DFT-PBEsol gives orthorhombic Hf₃TiO₈ (hafnium titanium oxide) (space group Amm2, orthorhombic) a cell volume of 253.1 Å³ and a number of atoms in the cell of 24.
DFT (LDA) gives IrWS (space group Pmn21) a cell volume of 101.5 Å³, a number of atoms in the cell of 6 and a volume per atom of 16.92 Å³.
DFT-r2SCAN gives tetragonal Sr-Pd-Bi compound SrPd₆Bi (space group P4/mmm, tetragonal) a cell volume (Z = 2) of 286.2 Å³.
HSEsol+SOC predicts that orthorhombic Mg-Ag-Pd-Zn compound MgAgPdZn (space group Pmmm, orthorhombic) (remark: doubtful: it relaxed to a cell whose proportions differ from the given one's by over 8%) has a cell volume of 61.42 Å³ and a number of atoms in the cell of 4.
HISS predicts that hexagonal TiGaB (titanium gallium boride) (space group P6̄m2, hexagonal) has a cell volume (3 atoms) of 35.65 Å³.
DFT-r2SCAN gives trigonal Zr₂N₂Se (space group P3̄m1, trigonal) a cell volume of 76.75 Å³ and a number of formula units Z of 1.
r²SCAN+D3(BJ) predicts that ScIn2P2As (space group P-6m2) has a cell volume of 165.7 Å³ and a number of atoms in the cell of 6.
SevenNet-l3i5 (machine-learned potential) gives cubic Ag₃SO₄F (space group P4̄3m, cubic) a cell volume of 131.7 Å³ and a number of atoms in the cell of 9.